Simulation summary

At the DFT (r2SCAN) level, MAX-phase Ti2GaC shows a cell volume of 108.9 Å³ and a number of formula units Z of 2. At the r²SCAN+rVV10 level, Ca6In2NSe [Fm-3m, No. 225] shows a cell volume of 1114 Å³, a number of atoms in the cell of 40 and a volume per atom of 27.86 Å³. According to DFT (PBEsol), CoCd [P-6m2, No. 187] has a conventional cell volume of 29.48 Å³, a number of formula units Z of 1 and a volume per atom of 14.74 Å³. At the revTPSS level, BaMg2 [P6_3/mmc, No. 194] shows a conventional cell volume of 396.2 Å³ and a number of formula units Z of 4. According to DFT (PBE), L10 TiGa has a conventional cell volume (Z = 1) of 31.66 Å³. According to GFN1-xTB (tight binding), silicon carbide (SiC) [Amm2, No. 38] has a volume of the unit cell of 183.0 Å³ and a number of formula units Z of 8. At the DFT (r2SCAN) level, Na3Mn2ScSe6 [C2/m, No. 12] shows a unit-cell volume of 527.0 Å³ and a number of formula units Z of 2. At the DFT (r2SCAN) level, barite-type potassium chlorate(VII) shows a conventional cell volume (24 atoms) of 358.6 Å³ and a volume per atom of 14.94 Å³. At the PET-MAD-S 1.6 (machine-learned potential) level, scandium(III) telluride (Sc2Te3) [R-3c, No. 167] shows a cell volume V (hexagonal axes) of 920.1 Å³ and a number of atoms in the cell of 30. At the r²SCAN+U level, Mg3GaV4P16O48 [P2, No. 3] shows a conventional cell volume of 884.2 Å³ and a number of formula units Z of 1. At the DFT (PBEsol) level, In3P2As [Imm2, No. 44] shows a cell volume V (12 atoms) of 315.3 Å³. According to DFT (PBEsol), NbVZr2Ti4As4 [Amm2, No. 38] has a unit-cell volume (Z = 2) of 391.5 Å³.